{"formula": "La3Ga5HfO14", "sg": "P321, trigonal", "xc": "r²SCAN", "highest phonon frequency ω_max [cm-1]": 757, "mean vibrational frequency [cm-1]": 342, "Debye temp. (from avg. phonon frequency) [K]": 656, "maximum phonon gap [cm-1]": 18, "zero-point vibrational energy (ZPVE) [meV atom⁻¹]": 63.6, "specific heat at constant volume at 298 K [J g⁻¹ K⁻¹]": 0.380}
{"formula": "Tb2Ir3Ge5", "sg": "Ibam, orthorhombic", "xc": "r²SCAN", "modulus of rigidity (G) [GPa]": 58.5, "elastic modulus [GPa]": 156, "Poisson ratio": 0.33, "ρ [g/cm^3]": 11.6, "bulk modulus [GPa]": 153, "universal anisotropy": 0.34}
{"formula": "Y5Ni2As", "sg": "I4/mcm, tetragonal", "xc": "r²SCAN", "intraband plasma frequency [eV]": 1.95, "v_F,rms [×10⁵ m/s]": 2.07, "ρ_0 × λ [×10⁻¹⁶ Ω m²]": 29.4, "min. plasma freq. [eV]": 1.78, "largest principal plasma frequency [eV]": 2.03, "resistivity scaling figure of merit ρλ for the best axis [×10⁻¹⁶ Ω m²]": 27.1}
{"formula": "Rb2NiPt2O6", "sg": "C2/m", "xc": "r2SCAN+U", "electron DOS mass m_de [m0]": 2.5, "effective density of states in the conduction band at 300 K [per cm³]": 9.9e+19, "energy separation to the next conduction band of the same spin [eV]": 0.44, "energy distance to the bottom of the conduction band of opposite spin [eV]": 0.04, "effective mass (holes) [m0]": 5.6, "m*_DOS,h [m0]": 10}
{"formula": "β-Ga2O3", "case": "vacant Ga site", "xc": "HSE", "remark": "v_Ga(+1) can rearrange into a lower defect; the host may rearrange around v_Ga(+1); v_Ga can rearrange into a lower defect", "metastable charge-state transition level (+/0) referenced to the VBM [eV]": 1.69, "metastable charge-state transition level (+/0) under the CBM [eV]": 2.49}
{"formula": "VCr2Ga2", "sg": "C2/m", "xc": "r²SCAN", "elastic modulus c11 [GPa]": 242, "elastic modulus c12 [GPa]": 83.7, "elastic modulus c13 [GPa]": 38.1, "elastic modulus c22 [GPa]": 157, "elastic modulus c23 [GPa]": 66.3, "elastic modulus c33 [GPa]": 177}
{"formula": "MgMn4O8", "sg": "P-1, triclinic", "xc": "r2SCAN+U", "electron DOS mass m_de [m0]": 4.8, "effective density of states in the conduction band at 300 K [per cm³]": 2.6e+20, "energy separation to the next conduction band of the same spin [eV]": 0.23, "effective mass (holes) [m0]": 3.0, "m*_DOS,h [m0]": 5.5, "N_v at 300 K [per cm³]": 3.3e+20}
{"formula": "Nb3C2As", "sg": "P6_3/mmc, hexagonal", "xc": "r²SCAN", "K_0 [GPa]": 223}
{"formula": "LiTl2BiBr6", "sg": "P21/c", "xc": "r2SCAN+rVV10", "zz component of the Li electric-field-gradient tensor in its principal axis system [×10²¹ V/m²]": 0.013, "(V_xx − V_yy)/V_zz at the Li site": 0.96, "Li NQCC (absolute value) [MHz]": 0.013, "highest nuclear quadrupole resonance frequency of lithium [MHz]": 0.007, "zz component of the Tl electric-field-gradient tensor in its principal axis system [×10²¹ V/m²]": -3.71, "(V_xx − V_yy)/V_zz at the Tl site": 0.18}
{"formula": "Rh4Ir4Pt5", "sg": "I4/m, tetragonal", "xc": "r²SCAN", "formation energy [eV per atom]": 0.0}
{"formula": "MgCdHgS3", "sg": "P3m1", "xc": "PET-OMat-S (machine-learned potential)", "K_0 [GPa]": 53}
{"formula": "MgSb2Se4", "sg": "C2/m, monoclinic", "case": "mobile electrons", "xc": "r2SCAN+SOC", "remark": "The undoped crystal's own electrons and holes change the coefficient by 10 μV/K or more up to 10¹⁸ per cm³ at 900 K, and the second set's often at heavier doping and lower temperature too. Those values hang on the gap, and on giving electrons and holes the same relaxation time. r2SCAN usually makes a gap too narrow. HSE06 gives these bands a gap of 1.21 eV", "largest ratio of power factor to scattering time at 300 K [×10¹⁰ W/(m K² s)]": 4.4, "largest ratio of power factor to scattering time at 600 K [×10¹⁰ W/(m K² s)]": 13, "largest ratio of power factor to scattering time at 900 K [×10¹⁰ W/(m K² s)]": 24}
{"formula": "ordered Mg0.5Cd0.5Te", "sg": "Pmc2_1, orthorhombic", "case": "vacant Cd site", "xc": "r2SCAN+rVV10 with HSE06 band edges", "remark": "further charges may be stable", "ZPL (e⁻ capture at q = -1) [eV]": 1.29, "relaxation energy for electron capture in charge state -1 [eV]": 0.32, "average phonon energy for electron capture in charge state -1 [meV]": 21, "lower bound to the Huang-Rhys S factor for electron capture at a centre in charge state -1": 15.6, "classical barrier for electron capture by multiphonon emission at a center of charge -1 [eV]": 0.73, "vertical emission energy for radiative electron capture by the -1 state [eV]": 0.97}
{"formula": "CrVSe3", "sg": "P21/m", "case": "neutral Se vacancy, Se-rich", "xc": "r2SCAN+rVV10", "defect formation enthalpy ΔH_f [eV]": 2.9}
{"formula": "Ba2SrBN3", "sg": "P4/mmm", "xc": "r²SCAN", "zz component of the Ba electric-field-gradient tensor in its principal axis system [×10²¹ V/m²]": 9.46, "(V_xx − V_yy)/V_zz at the Ba site": 0.00, "Ba NQCC (absolute value) [MHz]": 54.0, "highest nuclear quadrupole resonance frequency of barium [MHz]": 27.0, "zz component of the Sr electric-field-gradient tensor in its principal axis system [×10²¹ V/m²]": 9.81, "(V_xx − V_yy)/V_zz at the Sr site": 0.00}
{"formula": "Cu3GeO4", "sg": "R3m, rhombohedral", "case": "double counting: following, bands: r2scan, kelvin: 600", "xc": "r2SCAN+DMFT at 600 K", "relative change in ρ at one-tenth of the assumed scattering rate [%]": 57}